Computed values

Within r²SCAN+rVV10, a-In<sub>14</sub>Se<sub>86</sub> (remark: a learned potential made the glass) is found to have a ρ of 4.659 g cm⁻³, an E of 17.555 GPa, an average atomic coordination of 2.547, an average bond length d<sub>avg</sub> of 2.517 Å and a formation energy per atom of -0.121 eV per atom.

MgScAu<sub>2</sub> [P4/mmm, no. 123] was studied in DFT (r2SCAN), where its mass density equals 10.37 g cm⁻³, its mean nearest-neighbour distance equals 2.887 Å, its unit-cell edge length a equals 3.316 Å, its cell length c equals 6.746 Å and its minimum pair distance r<sub>min</sub> around Au sites equals 2.885 Å.

Within r²SCAN+rVV10, amorphous 32.4Y<sub>2</sub>O<sub>3</sub>–52.9ZrO<sub>2</sub>–14.7Ta<sub>2</sub>O<sub>5</sub> (mol%) (remark: a learned potential made the glass) is found to have a ρ of 6.217 g cm⁻³, an E of 136.699 GPa, a mean number of nearest neighbours around a cation of 6.680, an average bond length d<sub>avg</sub> of 2.199 Å and a formation energy per atom of -3.657 eV per atom.

amorphous Ge18Ga14Se68 was studied in r²SCAN+rVV10 (remark: a learned potential made the glass), where its ρ equals 4.28 g cm⁻³.

HfCr<sub>4</sub>Al<sub>3</sub> [P4/mmm, no. 123] was studied in DFT (PBEsol), where its mass density equals 6.764 g cm⁻³, its mean nearest-neighbour distance equals 2.633 Å, its unit-cell edge length a equals 3.066 Å, its cell length c equals 12.20 Å and its avg. NN distance at the Hf site (14 neighbors) equals 2.885 Å.

amorphous Sb25Ge7Se68 was studied in r²SCAN+rVV10 (remark: a learned potential made the glass), where its ρ equals 4.868 g cm⁻³, its E equals 17.7 GPa, its average atomic coordination equals 2.49, its average bond length d<sub>avg</sub> equals 2.551 Å and its formation energy per atom equals -0.139 eV per atom.

Sr6FeRu2O12 [C2/m] was studied in r²SCAN+U, where its mass density equals 5.60 g cm⁻³.

Within DFT (r2SCAN), La<sub>2</sub>FeIrSi<sub>4</sub> [Amm2, no. 38] is found to have a mass density of 7.09 g cm⁻³.

Within a learned potential, amorphous 51.7SiO<sub>2</sub>–14.9Y<sub>2</sub>O<sub>3</sub>–23MgO–10.3TiO<sub>2</sub> (mol%) is found to have a ρ of 3.399 g cm⁻³, a number density of 76.285 atoms/nm³ and a mean cation co-ordination number of 4.988.

Ti<sub>58</sub>Ni<sub>36</sub>Y<sub>6</sub> amorphous alloy was studied in DFT (r2SCAN) (remark: a learned potential made the glass), where its ρ equals 5.842 g cm⁻³ and its formation energy per atom equals -0.180 eV per atom.

amorphous Sb53Te28S19 was studied in r²SCAN+rVV10 (remark: a learned potential made the glass), where its ρ equals 5.48 g cm⁻³.

Zr<sub>2</sub>Si<sub>2</sub>SeS [P4mm, no. 99] was studied in DFT (r2SCAN), where its mass density equals 5.40 g cm⁻³, its energy relative to the most stable decomposition products equals 10 meV atom⁻¹, its energy of cohesion equals 5.64 eV per atom and its density of states at the Fermi level equals 0.10 per eV per atom.

Within DFT (r2SCAN), PtTl<sub>2</sub> [I4/mcm, no. 140] is found to have a mass density of 14.80 g cm⁻³, an energy relative to the most stable decomposition products of 25 meV atom⁻¹, an energy of cohesion of 3.39 eV per atom and a density of states at the Fermi level of 0.36 per eV per atom.

SnGe<sub>4</sub>O(AsO<sub>4</sub>)<sub>6</sub> [R-3, no. 148] was studied in r²SCAN+rVV10, where its mass density equals 4.01 g cm⁻³, its energy relative to the most stable decomposition products equals 29 meV atom⁻¹ and its energy of cohesion equals 4.55 eV per atom.

Within r²SCAN+rVV10, amorphous 83ZrO<sub>2</sub>–17Ta<sub>2</sub>O<sub>5</sub> (mol%) (remark: a learned potential made the glass) is found to have a ρ of 6.24 g cm⁻³.

MnPdAu<sub>4</sub> [C2/m, no. 12] was studied in DFT (r2SCAN) (remark: elastically unstable), where its mass density equals 15.6 g cm⁻³.